First-principles data

Calculations on CaEuI₄ in P2/m with r2SCAN+rVV10 yield an in-plane m_h* of 19 m_e, a m_h* (DOS) of 16 m_e, an effective valence band density of states (300 K) of 1.5e+21 cm⁻³, a valence-band separation E_v1 − E_v2 within the VBM spin channel of 0.00 eV and an energy separation between the spin-up and spin-down valence-band maxima of 2.57 eV.